Simulation summary

Compound	Symmetry	Case	Functional	Defect formation energy E^f for a mid-gap Fermi level [eV]
La3BeAlS7	P63, #173	Mg-for-La substitution, in the growth that favours it most	r2SCAN with HSE06 band edges	0.96